Calculated properties

We ran r2SCAN on the (0001) face of thulium iridium boride TmIr3B2 (space group P6/mmm) (top layer half a layer of Ir, then TmB2) and found that its surface energy is 2.3 J/m2. We ran r2SCAN on the (011) face of yttrium zirconium oxide YZrO3 (space group C2) and found that its surface energy is 0.9 J/m2. We ran PBEsol on half-Heusler ZrRuSb(110) surface and found that its surface energy is 1.6 J/m2. When the (100) surface of Ni(N2H5)2(SO4)2 (space group P-1) (ending in O (out of SO2) over H, SO (out of SO2) and O) is calculated with r2SCAN+U+rVV10, the surface energy is 0.7 J/m2. We ran r2SCAN on langasite-type strontium tantalum gallium silicate(11-20) surface (remark: may be polar) and found that its surface energy is 1.5 J/m2. We ran MACE-MPA-0 (machine-learned potential) on the (001) surface of MgIr2O6 (space group P42/mnm) (13.9 Å film) and found that its surface energy is 1.7 J/m2. We ran BEEF-vdW on the (11-20) face of rubidium yttrium scandium sulfide Rb2YScS4 (space group P-3m1) (9.8 Å film) (remark: doubtful: it includes the strain energy of another functional's geometry) and found that its surface energy is 0.6 J/m2. When the (110) face of tantalum cobalt phosphide Ta4CoP (space group P4/mcc) (top layer half a layer of CoP, then Ta) is calculated with r2SCAN, the surface energy is 3.1 J/m2. When intermetallic Ti2Al3(110) surface (space group P4/m) (4.4 Å film) is calculated with EAM (force field), the surface energy is 1.6 J/m2. When the (001) surface of LaYS3 (space group P21/m) is calculated with r2SCAN, the surface energy is 0.7 J/m2. When chalcopyrite copper thiogallate(101) surface (space group I-42d) is calculated with r2SCAN, the surface energy is 0.6 J/m2. When the (001) surface of Y4Ga2N (space group I4/mmm) (7.4 Å film) is calculated with r2SCAN+D3(BJ)+SOC (remark: doubtful: it includes the strain energy of another functional's geometry), the surface energy is 0.9 J/m2. We ran PET-OMAD-S (machine-learned potential) on ordered Ga1.5Al0.5NP(11-20) surface (space group R3m) (8.8 Å film) and found that its surface energy is 0.6 J/m2. When intermetallic AgBi3(10-11) surface (space group R-3m) is calculated with r2SCAN+rVV10, the surface energy is 0.5 J/m2. We ran r2SCAN on cadmium niobate(111) surface (space group Fd-3m) and found that its surface energy is 1.2 J/m2. When the (010) surface of Hg3S2Se (space group Cc) (6.3 Å film) is calculated with r2SCAN, the surface energy is 0.2 J/m2. We ran r2SCAN on intermetallic TaNi4Be(20-25) surface (space group R3m) (no spin) and found that its surface energy is 2.8 J/m2. When Ca2TeO5(100) surface (space group C2/c) (top layer Ca, then 2 O) is calculated with r2SCAN, the surface energy is 1.0 J/m2. When Ga2Se2S(11-26) surface (space group R3m) is calculated with r2SCAN+rVV10, the surface energy is 0.4 J/m2. When the (11-20) face of potassium yttrium oxide KYO2 (space group P6_3/mmc) (3.4 Å film) is calculated with TM (remark: doubtful: it includes the strain energy of another functional's geometry), the surface energy is 1.0 J/m2. When the (013) surface of RuIr3O8 (space group Immm) is calculated with r2SCAN, the surface energy is 2.0 J/m2. When layered LiMoO2(10-10) surface (space group R-3m) (4.8 Å film) is calculated with PBEsol, the surface energy is 1.6 J/m2. When the (001) face of silver bismuth fluoride AgBiF4 (space group P4/mmm) (top layer half a layer of Ag, then 2 F) is calculated with r2SCAN, the surface energy is 0.5 J/m2. When the (010) face of cesium indium bismuth arsenide Cs3InBiAs (space group Ima2) is calculated with r2SCAN+rVV10, the surface energy is 0.2 J/m2.